Computed values

Rb$_{2}$SnTeO$_{6}$ [R3] by r²SCAN -> unit cell volume (hexagonal axes) 501.3 Å³, number of formula units Z 3
BiKRb2F6 [C2/m] by HSE06 -> volume of the conventional unit cell (20 atoms) 426.6 Å³
MgZnS2 [R-3m] by PET-OMAD-S (machine-learned potential) -> cell volume (hexagonal axes) 268.8 Å³, number of formula units Z 3
Pb$_{2}$MnTiO$_{6}$ [I4mm] by r2SCAN+U -> cell volume (Z = 2) 235.8 Å³
HfNbCrN$_{3}$ [C2/m] by PET-OMat-S (machine-learned potential) (remark: not the ground state) -> volume of the conventional unit cell 255.8 Å³, number of atoms in the cell 24
Tl$_{2}$OsCl$_{4}$F$_{2}$ [C2/m] by r2SCAN+rVV10 -> unit cell volume (18 atoms) 405.5 Å³, volume per atom 22.53 Å³
SrPbSe$_{2}$ [P4/mmm] by rSCAN -> conventional cell volume 120.7 Å³, number of formula units Z 1, volume per atom 30.16 Å³
TlAlSi$_{2}$Te$_{6}$ [C2] by HSEsol -> cell volume 744.6 Å³, number of atoms in the cell 20
SnSi$_{3}$ [P3] by PBE -> volume of the conventional unit cell 285.3 Å³, number of atoms in the cell 12
Ca$_{7}$SnN$_{6}$ [Ibam] by r²SCAN -> unit cell volume 944.7 Å³, number of atoms in the cell 56
ZnGaAsS [R3m] by r²SCAN -> volume of the unit cell (hexagonal axes, Z = 3) 255.4 Å³
WSSe [R3m] by PBE+D3(BJ) -> conventional cell volume (hexagonal axes, Z = 3) 167.2 Å³, volume per atom 18.58 Å³
PrMg$_{3}$Zn$_{4}$ [Im-3m] by r²SCAN -> unit-cell volume 322.2 Å³, number of formula units Z 2
Cd$_{6}$SeS$_{3}$Te$_{2}$ [C2] by Stillinger-Weber (force field) -> cell volume (Z = 2) 674.8 Å³, volume per atom 28.12 Å³
BaNb$_{3}$O$_{6}$ [R3m] by PBEsol (remark: doubtful: this method may have relaxed the cell to another structure than the given one) -> unit cell volume (hexagonal axes, 30 atoms) 364.6 Å³, volume per atom 12.15 Å³
CoS2 [Pa-3] by MACE-MPA-0 (machine-learned potential) -> cell volume V (Z = 4) 162.6 Å³, volume per atom 13.55 Å³